Calculated properties

At the r²SCAN with HSE06 band edges level, the Bi_Si defect in beta-silicon nitride (Δμ at the growth limit of lowest defect ΔH_f) shows a defect formation energy E^f for a mid-gap Fermi level of 5.95 eV. At the r²SCAN+rVV10 level, SbAs3Te6 in Cm shows a mean atomic volume of 30.4 Å^3/atom. At the r2SCAN level, orthorhombic PtAu₅Zn₆ in Immm shows an ε_2^inter(0.5 eV) of 58, an ε_2^inter(0.75 eV) of 28, an ε_2^inter(1 eV) of 16, an ε_2^inter(1.25 eV) of 8.1, an ε_2^inter(1.5 eV) of 5.3 and an ε_2^inter(2 eV) of 5.1. According to r2SCAN, Sr3CdPtO6 in R-3c (at 300 K) has a lattice component of thermal conductivity (κ_l) of 4.4 W m⁻¹ K⁻¹, a lattice thermal conductivity without isotope scattering of 4.4 W m⁻¹ K⁻¹, a lattice contribution to the thermal conductivity with 100 nm grains of 3.2 W m⁻¹ K⁻¹, a lattice thermal diffusivity (D_lat) of 1.8 mm²/s, an isochoric volumetric heat capacity of 2.44 MJ/(m³ K) and a specific-heat-weighted anharmonic phonon linewidth in percent of frequency of 2.3. According to HSE06, the S_O defect (3-fold site) in orthorhombic Rb₂H₂SeO₂Cl₄ in Cmc2₁ (1 of 8 replaced) (remark: doubtful: it includes the strain energy of another functional's geometry) has a substitution energy E_sub of 1.90 eV. At the HSE06 level, La4Al2O9 in P21/c shows a ΔE_f of -3.48 eV/atom. At the PBEsol level, cubic NaB₆ in Pm-3m shows a mean atomic volume of 10.2 Å^3/atom. At the r²SCAN with HSE06 band edges level, the Tl_Pb defect in orthorhombic lead tetraborate in Pmn2₁ shows an emission FWHM at 300 K for electron capture in charge state 0 of 0.70 eV. According to r²SCAN+U and HSE06, rhombohedral Ba₆Mn₅O₁₅ in R32 has a maximum longitudinal piezoelectric coefficient e_33* of 0.25 C m⁻², a piezoelectric coefficient d_33 maximized over crystal orientation of 2.7 pC/N, a highest shear-mode piezoelectric charge coefficient of 5.4 pC/N, an absolute hydrostatic piezoelectric constant d_h of 0.0 pC/N, a largest longitudinal piezoelectric voltage constant of 20.1 mV m/N and a maximum thickness-mode electromechanical coupling coefficient k_t² of 0.3 %. At the HSE06 + SOC level, CuAu-ordered Ga2AsP in P-4m2 shows a relaxation-time-normalized electrical conductivity of the undoped crystal at 900 K of 7.7e-05 ×10¹⁸ per Ω m s. At the r2SCAN level, Rh5Ge3 in Pbam shows an ε_2^inter(3 eV) of 12 and an ε_2^inter(5 eV) of 9.9. According to HSE06, Ba2SbO2(AsO4) in Cc has a ΔE_f of -2.14 eV/atom. At the r²SCAN+rVV10 level, monoclinic C₁₄H₁₅ClN₂ in P2₁ shows an energy separation between the two highest valence bands of 0.00 eV. At the r²SCAN with HSE06's shift level, amorphous SiO₂-Al₂O₃-B₂O₃-ZrO₂ (9.4 mol% Al₂O₃, 8.2 mol% B₂O₃ and 8.2 mol% ZrO₂, balance SiO₂) (remark: a learned potential made the glass) shows a calculated optical band gap (Tauc) of 6.170 eV and a refractive index (633 nm) of 1.517. At the r²SCAN shifted to the HSE06 gap level, monoclinic KNdPdO₃ in C2/m shows a refractive index n for 589 nm light polarised at 3° to the c axis of 2.03, a refractive index at 589 nm for light polarized almost perpendicular to the bc plane of 2.29 and a real part of the refractive index for E ∥ b at 589 nm of 2.41. According to r²SCAN+rVV10, orthorhombic Ba₃SeS₂ in Immm has a B/G of 1.74, a longitudinal sound velocity of 4.15 km s⁻¹, a v_t of 2.37 km s⁻¹, a mean sound velocity v_m of 2.63 km s⁻¹, a characteristic Debye temperature Θ of 242 K and a minimum lattice thermal conductivity of 0.47 W m⁻¹ K⁻¹.